DFT results

At the r2SCAN level, La3GaSi in P21/m, No. 11 shows a colour parameter L* of 78, an a* value of 2, a CIELAB b* (+ yellow, − blue) of -2 and a chroma (C*ab) of 2.
According to r2SCAN, Pd2ZrTe4 in Cmcm, No. 63 has a colour parameter L* of 80, an a* value of 0.00, a CIELAB b* (+ yellow, − blue) of 7 and a chroma (C*ab) of 7.
At the r2SCAN level, NiPdPtAl in Pmmm, No. 47 shows a colour parameter L* of 84, an a* value of -1, a CIELAB b* (+ yellow, − blue) of 4 and a chroma (C*ab) of 4.
At the r2SCAN level, Sc2C in Cmcm, No. 63 shows a colour parameter L* of 70, an a* value of 0.00, a CIELAB b* (+ yellow, − blue) of 8 and a chroma (C*ab) of 8.